## AgCd2AlTe4 (space group I-42m)
AFQMC on cohesion (with the RPA's size correction) results
auxiliary-field QMC cohesive energy E_coh: 2.77 eV atom⁻¹
proportion of the cohesion energy arising from correlation effects: 45 %